According to HSE06, Cs3Ga3As4O12 (P-43m) has a calculated least direct gap of 4.52 eV.
At the HSE06 level, orthorhombic perovskite HgKF3 shows a calculated least direct gap of 2.83 eV.
At the r2SCAN level, PtPdF6 (R-3) shows a calculated least direct gap of 1.85 eV.
According to HSE06, PbSeF6 (R-3) has a calculated least direct gap of 5.01 eV.
At the HSE06 level, AuBaH (P-6m2) shows a calculated least direct gap of 2.75 eV.
According to r²SCAN+rVV10, ZrFe2Br10 (C2/m) has a calculated least direct gap of 0.65 eV.
At the HSE06 level, AcCl2F (P63/mmc) shows a calculated least direct gap of 6.05 eV.
According to HSE06, Na2CrMoS4 (R-3m) has a calculated least direct gap of 1.67 eV.
According to r²SCAN+U, NbFeBr6 (P-1) has a calculated least direct gap of 0.23 eV.
At the HSE06 level, Ba5SrC12O12N12 (R32) shows a calculated least direct gap of 6.01 eV.
According to HSE06, ZnCaCsCl5 (P-1) has a calculated least direct gap of 6.21 eV.
At the HSE06 level, Pd2TlSe3 (P-3m1) shows a calculated least direct gap of 0.43 eV.
According to HSE06, LaSbO2Cl2 (Cm) has a calculated least direct gap of 4.26 eV.
At the HSE06 level, Hg4CsCl5 (Cm) shows a calculated least direct gap of 3.51 eV.
According to HSE06, MgAgF3 (R-3c) has a calculated least direct gap of 4.72 eV.
At the HSE06 level, NbCl2F2 (Immm) shows a calculated least direct gap of 3.07 eV.